Calculated properties

AlC<sub>3</sub>CrNb<sub>2</sub> in R3m by PET-OMat-S (machine-learned potential) => unit cell volume (hexagonal axes) 237.2 Å³, number of formula units Z 3, volume per atom 11.30 Å³
CsF<sub>6</sub>LiPb in P312 by r²SCAN => cell volume V 171.9 Å³, number of formula units Z 1
AgSe<sub>3</sub>SrY in P2<sub>1</sub>/m by r²SCAN => volume of the conventional unit cell (12 atoms) 317.7 Å³
Al4ZrGeSe10 in Amm2 by r²SCAN => volume of the unit cell 785.4 Å³, number of formula units Z 2
GeO<sub>6</sub>V<sub>2</sub> in P4<sub>2</sub>/mnm by r²SCAN+U => unit-cell volume 173.5 Å³, number of formula units Z 2, volume per atom 9.640 Å³
BaF<sub>5</sub>V in Pmma by PBE+U => cell volume 223.6 Å³, number of formula units Z 2
LiCu3S2 in Pn-3m by r²SCAN => volume of the conventional unit cell 169.3 Å³, number of formula units Z 2
Pr3Si2S8I in No. 15 by r²SCAN => volume of the unit cell 1374 Å³, number of atoms in the cell 56, volume per atom 24.54 Å³
Pt3Cu in P4/mmm by r²SCAN => unit cell volume (4 atoms) 57.56 Å³
CHf<sub>2</sub>N<sub>3</sub>Ti<sub>2</sub> in R3m by GGA-PBEsol => unit-cell volume (hexagonal axes, 24 atoms) 253.5 Å³, volume per atom 10.56 Å³
Cr<sub>5</sub>W<sub>11</sub> in Pm by GGA-PBEsol => unit cell volume 230.9 Å³, number of formula units Z 1, volume per atom 14.43 Å³
GaLiMg<sub>2</sub>Te<sub>4</sub> in I-42m by r²SCAN => conventional cell volume 513.1 Å³, number of formula units Z 2